Y3TaC2H4 [P-3m1] by PET-OMAD => isochore slope dP/dT at 300 K computed with a machine-learned force field 2.84 MPa/K
LuN5U4 [I4/mmm, No. 139] by PET-OMat => isochore slope dP/dT at 300 K computed with a machine-learned force field 3.61 MPa/K
LiPdSr [P4/nmm, No. 129] by PET-OMAD => isochore slope dP/dT at 300 K computed with a machine-learned force field 2.05 MPa/K
NbIr3 [Pm-3m] by PET-OMAD => isochore slope dP/dT at 300 K computed with a machine-learned force field 6.36 MPa/K
AgC2LaO6 [R3, No. 146] by PET-MAD => isochore slope dP/dT at 300 K computed with a machine-learned force field 3.21 MPa/K
alpha-ruthenium tetraphosphide by PET-OMAD => isochore slope dP/dT at 300 K computed with a machine-learned force field 2.62 MPa/K
CSiTh3 [Cmcm, No. 63] by PET-OMat => isochore slope dP/dT at 300 K computed with a machine-learned force field 1.50 MPa/K
Bi6NdSr [Fm-3m, No. 225] by PET-OMat => isochore slope dP/dT at 300 K computed with a machine-learned force field 4.52 MPa/K
GaScZr2 [P4/mmm, No. 123] by PET-OMAD => isochore slope dP/dT at 300 K computed with a machine-learned force field 4.61 MPa/K